Simulation summary

Calculations on niobium sulfide (Nb₂₁S₈) [I4/m, no. 87] (at 300 kelvin) with DFT (r2SCAN) yield a cubic forces at classical thermal displacements percent of harmonic of 15, a four phonon percent of heat carrying phonons scattering of 5 and a tunnelling percent of conductivity of 3.
With r2SCAN+rVV10, we obtain for RbLiLa2Se4 [Cmcm] (at 600 K) a cubic forces at classical thermal displacements percent of harmonic of 29, a four phonon percent of heat carrying phonons scattering of 22 and a tunnelling percent of conductivity of 17.
With DFT (r2SCAN), we obtain for La2Ti2O7 [C2/m] (at 600 K) a cubic forces at classical thermal displacements percent of harmonic of 22, a four phonon percent of heat carrying phonons scattering of 22 and a tunnelling percent of conductivity of 26.
Calculations on calcium zinc cobalt fluoride (CaZnCo₂F₈) [Cmmm, no. 65] (at 300 kelvin) with r2SCAN+U yield a cubic forces at classical thermal displacements percent of harmonic of 23, a four phonon percent of heat carrying phonons scattering of 20 and a tunnelling percent of conductivity of 16.